First-principles data

Y₄AuTe₃ (Cmmm)
functional: r²SCAN+rVV10
volume of the unit cell (Z = 2): 455.4 Å³

NaGaI₃Cl (P2₁/c)
functional: PBEsol
unit cell volume: 861.6 Å³
number of formula units Z: 4
volume per atom: 35.90 Å³

Mn₃Ni (Pm3̄m)
functional: MACE-MPA-0 (machine-learned potential)
unit cell volume (4 atoms): 45.38 Å³

Bi2ScAlO6 (P4/mmm)
functional: PBE
unit cell volume (Z = 1): 121.9 Å³
volume per atom: 12.19 Å³

YInGa2N4 (R3m)
functional: PET-OMAD-S+D3(BJ) (machine-learned potential)
conventional cell volume (hexagonal axes, 24 atoms): 268.1 Å³

Na₂MgBr₄ (Cmmm)
functional: r²SCAN+rVV10
unit-cell volume: 386.8 Å³
number of atoms in the cell: 14
volume per atom: 27.63 Å³

Co2Pt3Cu7 (Cmmm)
functional: r2SCAN
conventional cell volume (Z = 2): 302.8 Å³
volume per atom: 12.62 Å³

Ga₃Al₂N₂As₃ (R3m)
functional: PBE
unit-cell volume (hexagonal axes, Z = 3): 550.5 Å³

CsK₄CuO₂S (P4/mmm)
functional: MACE-MPA-0 (machine-learned potential)
unit cell volume (Z = 1): 260.7 Å³

Nb2Mn3Ir5 (P4/m)
functional: PBE
conventional cell volume (20 atoms): 292.8 Å³
volume per atom: 14.64 Å³

GdFe₃Al₉ (C2/m)
functional: r2SCAN
unit cell volume: 393.4 Å³
number of formula units Z: 2

Y₂SiS (I4₁/amd)
functional: r2SCAN
volume of the unit cell: 372.5 Å³
number of formula units Z: 4

Ag₆OsCl₁₂ (R3̄)
functional: r²SCAN+rVV10
volume of the conventional unit cell (hexagonal axes): 1299 Å³
number of atoms in the cell: 57

SnSi7 (P63mc)
functional: r²SCAN+rVV10
volume of the conventional unit cell: 345.3 Å³
number of formula units Z: 2
volume per atom: 21.58 Å³

Ta2NbB6 (R-3m)
functional: PET-OMAD-S (machine-learned potential)
unit cell volume (hexagonal axes): 244.5 Å³
number of atoms in the cell: 27

ordered In₀.₇₅Ga₀.₂₅Te (I4̄2m)
functional: PBE
unit cell volume: 532.4 Å³
number of atoms in the cell: 16

CaAuCuGe₂ (I4̄m2)
functional: SevenNet-0 (machine-learned potential)
cell volume (Z = 2): 193.2 Å³
volume per atom: 19.32 Å³

Na4Mn11O24 (C2/m)
functional: r²SCAN+U
cell volume (Z = 2): 954.7 Å³

RuIr3Ga4 (Im-3m)
functional: r2SCAN
unit cell volume: 219.0 Å³
number of atoms in the cell: 16

CoAl₃ (P6̄m2)
functional: PET-OMat-S (machine-learned potential)
conventional cell volume (4 atoms): 57.45 Å³

Bi2GaInO6 (P-6m2)
functional: PBEsol
volume of the unit cell: 143.5 Å³
number of formula units Z: 1

K₂NaDyF₆ (I4/m)
functional: r2SCAN
unit cell volume (20 atoms): 325.4 Å³

chromium metal (Im3̄m)
functional: LDA
remark: doubtful
cell volume (2 atoms): 21.63 Å³

AgPt7Ge2 (Cm)
functional: r²SCAN+rVV10
unit cell volume: 322.4 Å³
number of atoms in the cell: 20

Ag₂ZnGeS₂Se₂ (Fmm2)
functional: PBEsol
conventional cell volume (Z = 4): 719.4 Å³
volume per atom: 22.48 Å³

GdMnCoCu₃ (Amm2)
functional: r2SCAN
volume of the conventional unit cell (Z = 2): 179.9 Å³
volume per atom: 14.99 Å³

Y₃Co₂B₂N₃ (I4/mmm)
functional: r2SCAN
volume of the conventional unit cell (Z = 2): 238.0 Å³

pyrite-type palladium diantimonide
functional: PBEsol
unit cell volume: 270.0 Å³
number of formula units Z: 4

WTi₂C₂Si (P6₃/mmc)
functional: PET-OMat-S (machine-learned potential)
volume of the conventional unit cell (12 atoms): 145.2 Å³

Ti₃Sn (Pm3̄m)
functional: PBE
volume of the conventional unit cell: 72.40 Å³
number of formula units Z: 1

rock salt zinc(II) oxide
functional: MACE-MPA-0 (machine-learned potential)
conventional cell volume: 81.43 Å³
number of formula units Z: 4

AgMg₂Ga₂NOF₁₂ (Cm)
functional: r2SCAN
unit-cell volume (Z = 2): 532.8 Å³